Simulation summary

| formula | symmetry | system | method | remark | result |
|---|---|---|---|---|---|
| orthorhombic MnFePtNi5 | Amm2 | +3% axial strain along [100] at fixed cross-section | HSE06 | - | magnetic moment 1.4 μB per atom |
| orthorhombic Ba2InGaSe5 | Cmc21 | - | r2SCAN+rVV10 | - | average atomic basin volume of barium from Bader analysis 26.6 Å3; average atomic basin volume of indium from Bader analysis 18.0 Å3; average atomic basin volume of gallium from Bader analysis 14.7 Å3; average atomic basin volume of selenium from Bader analysis 34.1 Å3 |
| tetragonal Tl5Te2Br | I4/mcm | - | r2SCAN+rVV10 | has imaginary modes; may be too low, without LO-TO splitting | maximum phonon wavenumber 116 cm-1 |
| rhombohedral Tl2YInCl6 | R3 | - | r2SCAN+SOC | - | VB spin splitting 0.00 meV; spin splitting Δ_CB 120 meV |
| Ni4Rh | I4/mmm | - | r2SCAN+SOC | - | μ_orb of Rh (spins ∥ c) 0.050 μB |
| cubic Ca3AuO | Pm-3m | - | r2SCAN | - | calculated E_g 0.0 eV |
| monoclinic LiSi6N4 | Cc | - | r2SCANh | - | magnetic moment 0.0 μB per atom |
| trigonal ZrSnSe2Te2 | P-3m1 | -1.5% isotropic strain within the (0001) plane | r2SCAN+D3(BJ) | - | average volume per atom 29 A^3/atom |